formula & space group & experiment & functional & result \\
\hline
rhombohedral Li3PtH6 & R-3c, #167 & - & DFT (r2SCAN) & volume 9.0 Å³/atom \\
hexagonal TaNiSi & P-62m, #189 & - & DFT (r2SCAN) & volume 13.3 Å³/atom \\
hexagonal SrNb3Sn5 & P6/mmm, #191 & - & DFT (r2SCAN) & magnetic moment 0.00 μB/atom \\
monoclinic potassium azide & C2/m, #12 & KN3 (body-centred tetragonal, I4/mcm): density 2.04 g/cm³ & DFT (r2SCAN) & density 2.01 g/cm³; cohesive energy 3.97 eV/atom \\